Calculated properties

crystal & symmetry & functional & remark & result \\
\hline
MnCoFe₄O₈ & F-43m & rigid-ion Morse (force field) & - & conventional cell volume 590.7 Å³; number of atoms in the cell 56 \\
Rb2MnHgF6 & Fm-3m & PET-OMat-S (machine-learned potential) & - & conventional cell volume (40 atoms) 710.7 Å³ \\
TiRuTe & F-43m & PBEsol & - & unit-cell volume (Z = 4) 222.9 Å³ \\
Cu₂Al₅ & P-1 & EAM (force field) & doubtful & cell volume V 96.30 Å³; number of atoms in the cell 7; volume per atom 13.76 Å³ \\
ZnWO4 & I41/a & PBEsol & - & unit-cell volume 260.5 Å³; number of atoms in the cell 24 \\
La2Ru2Zn & Immm & r2SCAN & - & cell volume (Z = 2) 214.1 Å³ \\
chalcopyrite copper indium telluride & - & LDA & - & volume of the conventional unit cell (Z = 4) 457.8 Å³ \\
LaNi6Cr7O18 & R-3 & HSE06 & - & unit-cell volume (hexagonal axes) 955.2 Å³; number of atoms in the cell 96; volume per atom 9.950 Å³ \\
LiBa₄Bi₃O₁₂ & Im-3m & r2SCAN & - & volume of the conventional unit cell 615.7 Å³; number of formula units Z 2 \\
Zn₄Te₃S & P-43m & MACE-MPA-0 (machine-learned potential) & - & conventional cell volume (8 atoms) 218.2 Å³ \\
palladium & Fm-3m & GFN1-xTB (tight binding) & - & unit cell volume (4 atoms) 63.30 Å³ \\
BeIn₂Te₄ & I-4 & r2SCAN & - & unit cell volume 453.5 Å³; number of atoms in the cell 14; volume per atom 32.39 Å³ \\
orthorhombic strontium molybdate(IV) & - & MS1 & - & conventional cell volume 253.9 Å³; number of atoms in the cell 20 \\
Ag4InSn2Sb & I4/mmm & r2SCAN+rVV10 & - & cell volume V 370.5 Å³; number of formula units Z 2; volume per atom 23.15 Å³ \\
TaPtSi & P6₃mc & HSE06 & - & conventional cell volume (6 atoms) 91.86 Å³ \\
Li2SiF6 & P321 & r2SCAN+rVV10 & - & unit cell volume 254.9 Å³; number of atoms in the cell 27 \\